{"formula": "AgZn2InSe4", "sg": "I-42m", "case": "temperature: 300", "xc": "Boltzmann equation in PET-MAD, on a structure that the potential relaxed and DFT didn't", "mean lattice thermal conductivity at 300 K by the Boltzmann equation in a learned potential [W/(m K)]": 2.24, "lattice thermal conductivity in its best direction at 300 K by the Boltzmann equation in a learned potential [W/(m K)]": 2.35, "lattice thermal conductivity in its worst direction at 300 K by the Boltzmann equation in a learned potential [W/(m K)]": 2.02, "ratio of the best direction's lattice thermal conductivity to the worst's at 300 K by the Boltzmann equation in a learned potential": 1.16, "mean lattice thermal conductivity with one isotope of each element at 300 K by the Boltzmann equation in a learned potential [W/(m K)]": 2.26, "mean width of the phonons, as a share of their frequency, at 300 K by the Boltzmann equation in a learned potential [%]": 2.69}
{"formula": "BaMgTaN3", "sg": "Cmcm", "case": "temperature: 300", "xc": "Boltzmann equation in PET-MAD, on a structure that the potential relaxed and DFT didn't", "mean lattice thermal conductivity at 300 K by the Boltzmann equation in a learned potential [W/(m K)]": 11.98, "lattice thermal conductivity in its best direction at 300 K by the Boltzmann equation in a learned potential [W/(m K)]": 15.22, "lattice thermal conductivity in its worst direction at 300 K by the Boltzmann equation in a learned potential [W/(m K)]": 9.70, "ratio of the best direction's lattice thermal conductivity to the worst's at 300 K by the Boltzmann equation in a learned potential": 1.57, "mean lattice thermal conductivity with one isotope of each element at 300 K by the Boltzmann equation in a learned potential [W/(m K)]": 12.08, "mean width of the phonons, as a share of their frequency, at 300 K by the Boltzmann equation in a learned potential [%]": 1.36}